{"formula": "Sn6Fe4Y", "sg": "I-42m", "xc": "r2SCAN", "μ_0M_s [T]": 0.48, "DOS spin polarization at E_F [%]": 4}
{"formula": "C12H16Cl2N4Ni", "sg": "P21/c", "xc": "r²SCAN+rVV10", "μ_0M_s [T]": 0.068}
{"formula": "CaFeV(P2O7)2", "sg": "P1", "xc": "r²SCAN+U", "μ_0M_s [T]": 0.21}
{"formula": "post-perovskite Fe2O3", "sg": "Cmcm", "xc": "r²SCAN+U", "μ_0M_s [T]": 0.00, "FM stabilisation energy against the most favourable competing order [meV per magnetic atom]": -174, "observed": "Fe2O3 (maghemite): saturation magnetisation = 0.478 T (300 K)"}
{"formula": "Ni3Co", "sg": "P4/nmm", "xc": "r2SCAN", "μ_0M_s [T]": 1.10, "DOS spin polarization at E_F [%]": -73, "observed": "Co0.25Ni0.75 (alloy, Fm-3m): saturation moment per atom = 0.89 μB"}
{"formula": "C16H20MnN2O18", "sg": "P-1", "xc": "r²SCAN+U+rVV10", "μ_0M_s [T]": 0.11}
{"formula": "Pu2NI3", "sg": "C2/m", "xc": "r²SCAN+rVV10", "μ_0M_s [T]": 0.62}
{"formula": "ZnVCe2As2O2", "sg": "P-4m2", "xc": "r2SCAN", "μ_0M_s [T]": 0.40, "DOS spin polarization at E_F [%]": 100}